{"compound": "orthorhombic BeLi2GeS4", "space_group": "C2221", "method": "r²SCAN", "bulk modulus B [GPa]": 46}
{"compound": "monoclinic Pd2Ni2Ti2ZrAs4", "space_group": "Pm", "method": "r2SCAN + spin-orbit coupling", "remark": "The undoped crystal's own electrons and holes change the coefficient by 10 μV/K or more up to 10²⁰ per cm³ at 300 K, up to 10²¹ at 600 K and up to 10²¹ at 900 K, and the second set's often at heavier doping and lower temperature too. Those values, of which some even have their sign reversed, hang on the overlap, and on giving electrons and holes the same relaxation time. r2SCAN can close a real gap", "S (undoped, highest-σ direction, 300 K) [μV K⁻¹]": 6, "S (undoped, highest-σ direction, 600 K) [μV K⁻¹]": 25, "S (undoped, highest-σ direction, 900 K) [μV K⁻¹]": 37, "intrinsic thermopower along the second most conductive direction at 300 K [μV K⁻¹]": -25, "intrinsic thermopower along the second most conductive direction at 600 K [μV K⁻¹]": -19, "intrinsic thermopower along the second most conductive direction at 900 K [μV K⁻¹]": -13}
{"compound": "rhombohedral GaVF6", "space_group": "R-3", "system": "(0001) biaxial strain, ε∥ = +2.25%, ε⊥ = 0", "method": "r²SCAN", "total magnetic moment per atom [Bohr magnetons per atom]": 0.25}
{"compound": "orthorhombic GaAuV4", "space_group": "Cmmm", "method": "r²SCAN", "density of states at the Fermi level with spin-orbit coupling [per eV per atom]": 0.89}
{"compound": "monoclinic Be2CuSrF8", "space_group": "C2/m", "method": "r²SCAN", "300 K effective density of valence-band states NV [cm^-3]": 1.3e+21, "VB1–VB2 splitting in the spin channel of the VBM [eV]": 0.73, "energy distance to the opposite-spin VBM [eV]": 0.74}
{"compound": "Janus SnSeS", "space_group": "P3m1", "system": "interstitial Se", "method": "r2SCAN+rVV10 with HSE06 band edges", "remark": "further charges may be stable", "ZPL (e⁻ capture at q = +3) [eV]": 1.06, "reorganization energy for electron capture by the q = +3 defect [eV]": 0.22, "mean phonon energy ħω for electron capture at q = +3 [meV]": 19, "lower bound on the electron–phonon coupling strength (Huang–Rhys S) for electron capture at defect charge +3": 11.3, "classical NMP barrier (e⁻ capture, initial charge state +3) [eV]": 0.80, "PL peak position for radiative electron capture by the +3 charge state [eV]": 0.84}
{"compound": "tetragonal IrSr4", "space_group": "I41/amd", "method": "r²SCAN", "E_f [eV per atom]": -0.17}
{"compound": "tetragonal Al2Cu2PdIrZr2", "space_group": "P-4m2", "method": "r²SCAN", "bandgap calculated with spin–orbit coupling (SOC) [eV]": 0.00}